First-principles data

α-quartz germanium dioxide, nickel diffusing interstitially, q = +1, unpaired electrons: 1 / RPA+ on r2SCAN's orbitals (remark: this method missed its lab check) / migration barrier (along [0 0 1]) 0.23 eV